Within rVV10, monoclinic CuGeO$_3$ (copper germanate) (space group C2/m, #12) (remark: not the ground state) is found to have a net moment of 1.0 μB/formula unit.
CeVO4 (space group I41/amd) was studied in revTPSS, where its magnetic moment equals 1.00 μB/formula unit.